Calculated properties

At the HLE16 level, C₅H₄Br₂OS₂ in C2/c shows a CBM effective mass of 2.73 m0.

According to HSE06 with spin–orbit coupling, n-type conduction in ordered Ga₀.₅Al₀.₅N in P3m1 has a maximum S²σ/τ at 300 K of 2.1 ×10¹⁰ W/(m K² s), a maximum S²σ/τ at 600 K of 5.7 ×10¹⁰ W/(m K² s) and a maximum S²σ/τ at 900 K of 10 ×10¹⁰ W/(m K² s).

At the DFT (PBEsol) level, Ni4 Pd2 Pt1 in R3m (FM spin arrangement) shows a volume of 12.5 A^3/atom.

At the r2SCAN meta-GGA level, Pd1 Yb3 in Pnma shows an average Yb Bader charge of 0.77 e and an average Pd Bader charge of -2.32 e.

At the r2SCAN meta-GGA level, B3 Li3 O9 Pr2 in P2₁/c shows an average Li Bader charge of 0.90 e, an average Pr Bader charge of 2.30 e, an average B Bader charge of 2.40 e and an average O Bader charge of -1.61 e.

According to r2SCAN meta-GGA, Pt2 Sc1 Sn2 in P2₁/m has an elastic stiffness constant C46 of 5.9 GPa.

At the r2SCAN+U level, Co1 O3 Pd1 in R3̄ shows a ρ_calc of 6.74 g/cm^3.

At the r2SCAN meta-GGA level, BaSi2P2 in P42mc (at 300 K) shows an a-axis lattice thermal conductivity of a single 100 nm grain of 1.7 W m-1 K-1, an intragrain lattice thermal conductivity along b for a grain size of 100 nm of 1.7 W m-1 K-1 and a κ_L ∥ c (within one 100 nm grain) of 1.5 W m-1 K-1.

According to r2SCAN meta-GGA, Ge1 Nb2 V3 in R3̄m has an unscreened intraband plasma energy of 3.67 eV, a smallest principal Drude plasma energy ħω_p of 3.59 eV, a lowest plasmon energy of 20.04 eV, a LSPR quality factor −ε′/ε″ (λ = 633 nm) of 0.01, a solar absorptance of an opaque sample of 38 % and a light transmittance τ_v of a 10 nm layer of 16 %.

According to r2SCAN meta-GGA, Ag1 In1 S1 Te1 in I2₁2₁2₁ ([100] axis strained uniaxially by -1%) has a longest Te bond length in the first coordination shell of 2.814 Å and an average strain perpendicular to the loading direction of 0.393 %.

According to r2SCAN+rVV10, the (101) surface of Ga2TeSe4 in I4/m (ending in Se over Ga) has an empty surface state depth below E_C of 0.11 eV and a directionally averaged tensile surface stress of -0.2 N/m.

According to r2SCAN meta-GGA, olivine-type Mg2SiS4 in Pnma has a hole effective mass along [010] of 0.85 m0, a hole effective mass along a of 0.95 m0 and an effective mass of holes in the c direction of 2.1 m0.

According to B3LYP, Br2 Pd1 S6 in P1̄ has a computed minimum direct band gap of 2.403 eV.

At the r2SCAN+rVV10 level, ordered TlSe₀.₅S₀.₅ in Fmmm shows a main component V_zz of the EFG tensor at Se of -24.6 ×10²¹ V/m², a quadrupole asymmetry parameter for selenium of 0.50, a main component V_zz of the EFG tensor at S of -11.3 ×10²¹ V/m², a quadrupole asymmetry parameter for sulfur of 0.45, a magnitude of the S quadrupole coupling constant of 19.0 MHz and a S NQR frequency ν_NQR (highest line) of 9.84 MHz.

At the r2SCAN meta-GGA level, Sr7H12Br2 in P-6 (at 300 K) shows a cubic anharmonicity of the forces at classical thermal amplitudes as a percentage of the harmonic term of 20, a four-phonon percentage of the total scattering rate of heat-carrying phonons of 10 and a percent of lattice heat conduction due to interband phonon tunneling of 5.

At the DFT (PBEsol) level, MgZnHfTiN4 in P2/m (+2.4% biaxial strain in the (001) plane, other dimensions held) (remark: doubtful) shows a ⟨ε_∞⟩ of 11.09 and a mean long-wavelength refractive index of 3.330.